formula	space group	case	method	remark	result
Sr2TiO(PO4)2	Cc	O vacancy, site 4a at 0.0 0.21 0.0	r²SCAN with HSE06 band edges	further charges may be stable	full width at half maximum of the emission band at 300 K for hole capture at charge +1 0.76 eV
SrGeTeO$_{6}$	P312	Ge antisite on the Te site (Ge$_{\mathrm{Te}}$)	r²SCAN with HSE06 band edges	further charges may be stable	emission linewidth at 300 K for electron capture by the -1 charge state 0.70 eV